Computed values

Crystal; Space group; Functional; Result
C₇H₅N₃S₂; P2₁/c; r2SCAN+rVV10; m_e* 2.80 m_0
BaAlCl₅; C2/c; r2SCAN+rVV10 shifted to the HSE06 gap; "index of refraction at 19° to the a-axis for a wavelength of 589 nm 1.58; refractive index along the b axis at 589 nm 1.58; refractive index at 47° from [001] at a wavelength of 589 nm 1.62"
HfGeBr₆; C2/m; hybrid DFT (HSE06); theoretical bandgap energy 3.1 eV
AgCuCr₂O₄; P6̄m2; hybrid DFT (HSE06); largest sphere-integrated Cr moment magnitude 2.47 μB
C₂₂H₁₆O₂; P1; r2SCAN+rVV10; "energy above hull (E_hull) 185 meV/atom; atomisation energy per atom 5.39 eV per atom; ρ_calc 1.37 g/cm³"
Ga₂RuOS₂; Pc; r2SCAN+rVV10; theoretical bandgap energy 0.6 eV
Pd5Cu2Bi; I4/mmm; DFT (r2SCAN); "magnitude of e²qQ/h at the Bi site 58.4 MHz; Bi NQR frequency ν_NQR (highest line) 9.73 MHz"
SrAg₂CuF₆; P2₁/c; r2SCAN+U; "energy above hull (E_hull) 70 meV/atom; ρ_calc 5.45 g/cm³"